First-principles data

Compound; Symmetry; Case; Functional; Remark; Result
orthorhombic Eu-Mg-Pd compound EuMgPd; Pnma, no. 62; -; r²SCAN; -; "elastic stiffness constant C11 81.7 GPa; elastic stiffness constant C12 43.5 GPa; elastic stiffness constant C13 33.4 GPa; elastic stiffness constant C22 74.5 GPa; elastic stiffness constant C23 45.2 GPa; elastic stiffness constant C33 76.9 GPa"
Ti5Sb3N; P63/mcm; -; r²SCAN; -; "Ti 3d orbital occupancy per atom 3.0; centre of gravity of the occupied Ti 3d states with respect to the Fermi energy -2.09 eV; Sb 5s orbital occupancy per atom 1.5; centre of gravity of the occupied Sb 5s states with respect to the Fermi energy -10.72 eV; Sb 5p orbital occupancy per atom 3.7; centre of gravity of the occupied Sb 5p states with respect to the Fermi energy -4.15 eV"
monoclinic platinum silicide (Pt3Si); C2/m, no. 12; at 600 K; r²SCAN; "metallic, and in good metals electrons carry most of the heat; by r2SCAN, their part is 26 W/(m K) at 300 K; the lattice part leaves out scattering by electrons, so may be too high"; "lattice thermal conductivity κL in the a direction 1.8 W/(m·K); lattice thermal conductivity κl in the b direction 1.1 W/(m·K); c-axis lattice thermal conductivity 1.6 W/(m·K)"
orthorhombic nickel rhodium sulfide (Ni2RhS4); Imma, no. 74; -; G₀W₀@r²SCAN; -; "G0W0 electron lifetime at 2 eV 6.3 fs; electron inelastic mean free path λ at 2 eV in the G0W0 approximation 2.0 nm; electron inelastic mean free path λ at 5 eV in the G0W0 approximation 2.1 nm; G0W0 hole lifetime at 2 eV 3.8 fs; hot-hole inelastic mean free path λh at 2 eV from one-shot GW 0.3 nm"
Ba3(VO)2(PO4)4; P-1; Ba vacancy, site 2i at 0.42 0.79 0.41, in equilibrium with the phases into which the crystal would decompose; r²SCAN with HSE06 band edges; further charges may be stable; defect formation enthalpy with the Fermi energy at midgap 3.14 eV
orthorhombic Sr-Rh-Ga compound SrRh2Ga5; Immm, no. 71; -; r²SCAN; -; ρλ along the worst axis 17.3 ×10⁻¹⁶ Ω m²
VOF2; P1; -; r²SCAN+U; -; V/N 12 A^3/atom
tetragonal Ta-Pd-Zn compound TaPd5Zn; P4/mmm, no. 123; -; r²SCAN; -; "5d-projected local density of states at the Fermi level per eV per tantalum atom 0.38; 4d-projected local density of states at the Fermi level per eV per palladium atom 0.071; 3d-projected local density of states at the Fermi level per eV per zinc atom 0.005"
orthorhombic K3ErSi3O8(OH)2; Pnma, no. 62; point defect P_Si, site 8d at 0.1 0.6 0.91; r²SCAN with HSE06 band edges; -; "unpaired electron count at charge +1 0.00; unpaired electron count at charge 0 1; unpaired electron count at charge -1 0.00"
trigonal thallium bismuth tin sulfide (Tl2Bi2SnS6); P-31m, no. 162; -; r²SCAN+rVV10; -; "in-plane (ab) electron effective mass 0.45 m_0; electron effective mass along [001] 0.52 m_0"
monoclinic ordered Sn0.4Ge0.6S0.2Se0.8; Cm, no. 8; neutral point defect Va_Ge (site 1 of 3), 30-atom cell, from the pure elements; HSE; doubtful: it includes the strain energy of another functional's geometry; formation energy -0.2 eV
Pm-3m HoRh(110) on Pm-3m FeCo(110); -; -; r²SCAN+rVV10; -; "work of separation 3.34 J m⁻²; minimum interfacial distance 2.55 Å; contact potential difference Φ(HoRh) − Φ(FeCo) -1.34 eV"